First-principles data

- orthorhombic Ni5 Sc6 Zn1 (Cmmm): r²SCAN average volume per atom 16.0 Å³/atom
- orthorhombic In2 Ir2 Pd1 Zn1 Zr3 (Amm2): r²SCAN (remark: metallic, and in good metals electrons carry most of the heat) bulk-to-shear modulus ratio 2.77, longitudinal speed of sound 4.53 km/s, transverse speed of sound 2.24 km/s, mean sound velocity v_m 2.51 km/s, T_Debye 283 K, minimum lattice thermal conductivity κ_min 0.72 W m⁻¹ K⁻¹
- BaF₂ (111)/MoO₃ (100) heterojunction: r2SCAN+rVV10 with HSE06 band edges valence band lineup (BaF₂ measured from MoO₃) 0.660 eV, conduction band lineup (BaF₂ measured from MoO₃) 6.29 eV
- MgCu4Sn-type MgYNi₄, point defect v_{Mg}⁰, 24-atom cell: r²SCAN avg. 1NN radial relaxation around the defect (+ outward, − inward) 0.004 Å, maximum displacement of a host atom from its unrelaxed position 0.281 Å
- thortveitite-type dicalcium diarsenate: r²SCAN average electron effective mass 0.54 m_0
- triclinic Al9 In1 Sb10 (P1), point defect Ti_{Al} (site 9 of 9), 1 in 18: SCAN+rVV10 total spin magnetic moment of the cell 1 μB, maximum site-projected spin moment 0.934 μB
- tetragonal Ga1 In1 Mn2 (P4/mmm), on the lattice of Ti2InGa: r2SCAN-L magnetic moment per atom 1.70 μ_B/atom
- 2H-VSe2 (P63/mmc): rVV10 average volume per atom 21.1 Å³/atom
- orthorhombic Ga1 Ir2 Mn2 Si1 Ti2 (C222), spins parallel: SOGGA11 average volume per atom 13.7 Å³/atom
- rutile magnesium difluoride, point defect S_{F}: r2SCAN with HSE06 band edges (remark: further charges may be stable) zero-phonon line for hole capture in charge state -1 5.70 eV, mean phonon energy E_ph for capture of a hole by the -1 charge state 58 meV
- rhombohedral Co3 Hf2 Ir1 (R3̄m): HSE N(E) within ~0.2 eV of E_F 0.364 states/eV per atom, spin polarization ratio near the Fermi energy -17.94 %, maximum site-projected spin moment 2.001 μB
- rhombohedral In3 O7 V1 (R3m), +2% biaxial strain in the (0001) plane: HSE06+BSE binding energy E_b of the lowest-energy direct exciton 1.371 eV, lowest bright exciton energy 3.413 eV, 589 nm refractive index with excitonic contributions included 2.044
- trigonal As2 Sb1 Y3 (P3̄m1): r2SCAN+rVV10 Im ε_inter at ħω = 3 eV 9.7, Im ε_inter at ħω = 5 eV 9.5
- trigonal Ag1 Cl6 Hg1 Np1 (P312): r2SCAN+rVV10 local magnetic moment on Np 3.64 μB
- triclinic Ag1 Cu1 F5 (P1̄): r2SCAN+U average volume per atom 13.6 Å³/atom
- G-phase Sc₆Co₁₆Si₇: r²SCAN ΔH_f -0.54 eV per atom